Computed values

According to DFT-PBEsol, intermetallic FeRhPdMn (I-4m2) has a cell volume (Z = 2) of 105.5 Å³.
According to r2SCAN+U, Fe$_{4}$B$_{6}$O$_{13}$ (Cm) has a conventional cell volume (Z = 2) of 527.2 Å³.
According to r2SCAN+rVV10, Cs$_{2}$SiF$_{6}$ (Fm-3m) has a volume of the conventional unit cell of 674.3 Å³ and a number of formula units Z of 4.
According to r2SCAN+rVV10, K4MgI6 (Im-3m) has a cell volume V of 969.1 Å³, a number of atoms in the cell of 22 and a volume per atom of 44.05 Å³.
According to DFT-PBE, lanthanum platinum silicide (LaPt$_{2}$Si) (R-3m) has a volume of the unit cell (hexagonal axes, 12 atoms) of 248.8 Å³ and a volume per atom of 20.73 Å³.
According to DFT-PBEsol, zinc telluride (ZnTe) (P6$_{4}$22) has a cell volume V of 150.9 Å³ and a number of atoms in the cell of 6.
At the DFT-PBEsol level, A15 PtTi$_{3}$ shows a unit cell volume of 123.4 Å³, a number of formula units Z of 2 and a volume per atom of 15.43 Å³.
At the DFT (r2SCAN) level, magnesium vanadium boride (Mg$_{2}$V$_{4}$B$_{9}$) (P-3m1) shows a unit-cell volume (Z = 2) of 276.3 Å³.
According to DFT-PBEsol, strontium zinc phosphide (Sr$_{3}$Zn$_{2}$P$_{4}$) (C2/m) has a unit cell volume (Z = 2) of 397.7 Å³.
At the r2SCAN+rVV10 level, double perovskite ReBa$_{2}$LiO$_{6}$ (Fm-3m) shows a unit cell volume of 527.6 Å³ and a number of formula units Z of 4.
According to r2SCAN+rVV10, lanthanum indium selenide (La$_{3}$InSe$_{6}$) (Cmc2$_{1}$) has a unit-cell volume (40 atoms) of 1202 Å³.
At the DFT-PBEsol level, W3P2N (P-62c) shows a cell volume of 156.3 Å³ and a number of formula units Z of 2.
At the DFT-PBEsol level, lead aluminum tantalum oxide (Pb$_{2}$AlTaO$_{6}$) (P4/mmm) shows a unit cell volume of 121.7 Å³, a number of formula units Z of 1 and a volume per atom of 12.17 Å³.
At the DFT-PBEsol level, Zn4S3Se (P3m1) shows a unit cell volume of 160.0 Å³, a number of atoms in the cell of 8 and a volume per atom of 20.00 Å³.
At the r2SCAN+D3(BJ) level, KWO3 (Pm-3m) shows a volume of the unit cell (Z = 1) of 60.00 Å³.
At the HSE12s level, cadmium zinc selenide (Cd$_{3}$ZnSe$_{4}$) (R3m) shows a conventional cell volume (hexagonal axes) of 658.7 Å³, a number of formula units Z of 3 and a volume per atom of 27.45 Å³.